Simulation summary

PbO [P4/nmm] by BLYP (remark: it relaxed far from the starting structure; of the electrons alone, at long wavelengths) → refractive index 1.62, birefringence 0.443; vs observed: refractive index 2.61 (litharge, average index, visible), size of the birefringence 0.13 (litharge, at 671 nm, ordinary minus extraordinary index, Li light)
cadmium(II) telluride by PBE+D3 (remark: of the electrons alone, at long wavelengths) → refractive index 2.96, birefringence 0.000; vs observed: refractive index 2.74 (single crystal, average index)